compound  space group  system  measured  theory  result
Ba$_3$Sn$_2$  P4$_3$2$_1$2, no. 96  -  -  r2SCAN meta-GGA  electron density of states mass 3.7 m_e; effective density of conduction states at 300 K 1.8e+20 per cm³; distance to the next conduction band 0.00 eV; hole mass 2.0 m_e; hole density of states mass 3.9 m_e; effective density of valence states at 300 K 1.9e+20 per cm³
Cs$_2$NbF$_7$  C2/c, no. 15  -  -  r2SCAN + SOC  valence spin splitting 0.00 meV; valence spin splitting coefficient α 0.00 eV Å; conduction spin splitting 0.00 meV; conduction spin splitting coefficient α 0.00 eV Å
CaYPt2  Amm2  -  -  r2SCAN meta-GGA  reflectance (450 nm) 47 %; reflectance (550 nm) 52 %; reflectance (633 nm) 49 %; reflectance (650 nm) 48 %
Cs$_2$MgZnAg$_2$S$_4$  C222, no. 21  -  -  r2SCAN meta-GGA  formation energy -1.07 eV per atom
SiSSe  Cmmm, no. 65  2 GPa  -  PET-MAD-S 1.6+D3(BJ) (machine-learned potential)  mean lattice thermal conductivity at 300 K 10.69 W/(m K); mean lattice thermal conductivity at 300 K with a single isotope of each element 11.31 W/(m K)
C$_8$H$_8$CdN$_4$S$_2$  C2/c, no. 15  -  -  r2SCAN+rVV10  shear modulus 6.7 GPa; Young's modulus 17.9 GPa; Poisson ratio 0.34; density 2.06 g/cm³; hydrostatic bulk modulus 16.2 GPa; universal anisotropy index 1.9
Tl$_3$TaS$_4$  I-43m, no. 217  -  band gap 2.6 eV  PBE0  calculated least direct gap 4.10 eV
pyrite-type GeN$_2$  -  vacancy on the N sublattice (V$_{\mathrm{N}}$)  -  r2SCAN with HSE06 band edges  transition level above valence band (-1/-2) 2.92 eV; transition level below conduction band (-1/-2) 0.93 eV; transition level above valence band (-2/-3) 2.96 eV; transition level below conduction band (-2/-3) 0.90 eV